Computed values

DFT-r2SCAN gives Mg$_{3}$Se$_{4}$Zn in P3m1, trigonal a unit-cell volume of 202.5 Å³ and a number of formula units Z of 1.
DFT-r2SCAN gives Cu2PtRuO5 in P2/m a unit-cell volume (9 atoms) of 112.6 Å³.
DFT-r2SCAN gives AlTiW$_{2}$ in P4/mmm, tetragonal a unit-cell volume (4 atoms) of 62.82 Å³ and a volume per atom of 15.70 Å³.
r2SCAN+rVV10 gives ordered MgTe$_{0.75}$S$_{0.25}$ in Pmm2, orthorhombic a unit-cell volume of 242.2 Å³ and a number of atoms in the cell of 8.
DFT-r2SCAN gives Ca$_{5}$N$_{2}$Sn$_{3}$Sr$_{2}$ in Cmmm, orthorhombic a unit-cell volume (24 atoms) of 613.7 Å³.
DFT-r2SCAN gives Sb2O2Se in I4/mmm a unit-cell volume of 169.6 Å³ and a number of formula units Z of 2.
PET-OMat-S (machine-learned potential) predicts that GdC2 in I4/mmm (remark: not the ground state) has a unit-cell volume (6 atoms) of 87.56 Å³.
DFT-r2SCAN gives NiPtAl2 in P4/mmm a unit-cell volume (4 atoms) of 52.79 Å³.
DFT-PBEsol predicts that Ti2RhPtPb2 in P-6m2 has a unit-cell volume of 106.4 Å³ and a number of atoms in the cell of 6.
MACE-MPA-0 (machine-learned potential) gives O$_{2}$SSmTi in P4/mmm, tetragonal a unit-cell volume of 74.21 Å³ and a number of atoms in the cell of 5.
r2SCAN+rVV10 gives Sr3Ru(CN)4 in P1 a unit-cell volume (12 atoms) of 208.8 Å³.
DFT-PBE predicts that HfCoGe in Pnma has a unit-cell volume (12 atoms) of 182.9 Å³.
DFT-HSE06 predicts that platinum manganese in Pmma, orthorhombic (remark: not the ground state; doubtful) has a unit-cell volume of 61.43 Å³ and a number of atoms in the cell of 4.
r2SCAN+U predicts that Cu6ThO8 in Fm-3m has a unit-cell volume of 838.2 Å³ and a number of formula units Z of 4.
PBE+D3 gives Si3P4 in P63/m a unit-cell volume (Z = 2) of 302.8 Å³.
HSE03 predicts that CHf$_{2}$N$_{2}$Ti$_{6}$Zr in Cm, monoclinic has a unit-cell volume (Z = 2) of 362.5 Å³.